Calculated properties

With r2SCAN, we obtain for monoclinic AlBaBO4 [Cm, #8] an ion-clamped dielectric constant (r²SCAN) of 2.85.